First-principles data

At the r2SCAN+rVV10 shifted to the HSE06 gap level, YIn3Br6 (P21/c) shows a principal refractive index at 589 nm (axis inclined 46° to c) of 2.26, a n (λ = 589 nm, E at 17° to a) of 2.30 and a refractive index along the b axis at 589 nm of 2.32. At the GGA-PBEsol level, Cu3Au-type HfPt₃ shows a lowest optical phonon frequency at Γ (imaginary shown as negative) of 117.4 cm-1. According to r2SCAN+rVV10, LaY2Se4 (Cmcm) has an interband contribution to ε2 at 3 eV of 0.47 and an interband contribution to ε2 at 5 eV of 8.2. At the r2SCAN with spin–orbit coupling level, AgAu3S2 (R-3m) shows a ratio of a-axis electrical conductivity to relaxation time at 900 K without doping of 0.00038 ×10¹⁸ per Ω m s and a c-axis electrical conductivity per relaxation time σ/τ of the undoped material at 900 K of 0.00029 ×10¹⁸ per Ω m s. At the r²SCAN level, Ir3 Ni1 Ru1 (P2₁/m) shows a computed Eg^SOC of 0.00 eV. At the r²SCAN level, Cr1 Mn2 Si6 (C222) shows a principal component of the electric field gradient at the chromium site of 2.05 ×10²¹ V/m², an asymmetry parameter η of the Cr EFG tensor of 0.87, an absolute value of the nuclear quadrupole coupling constant of chromium of 7.45 MHz, a highest nuclear quadrupole resonance frequency of chromium of 4.16 MHz, a principal component of the electric field gradient at the manganese site of -0.40 ×10²¹ V/m² and an asymmetry parameter η of the Mn EFG tensor of 0.08. According to HSEsol, yttrium hexaboride (Pm3̄m) has a shear modulus (isotropic average) of 82.7 GPa, a Young's modulus (isotropic average) of 216 GPa, a polycrystalline Poisson's ratio ν of 0.305, a c11 of 496 GPa, a c12 of 28.9 GPa and a c13 of 28.9 GPa. In experiments on it, the Young's modulus is 383 GPa. At the r2SCAN+rVV10 level, C16H14INO (P21) shows a volume per atom of 10.7 Å3/atom.